DFT results

When ZnHg2Mg2Te5 in No. 160 is calculated with DFT (PBEsol), the cell volume (hexagonal axes) is 983.9 Å³ and the number of atoms in the cell is 30.

We ran BLYP on ZrHf3N4 in No. 47 and found that its cell volume is 97.60 Å³, its number of formula units Z is 1 and its volume per atom is 12.20 Å³.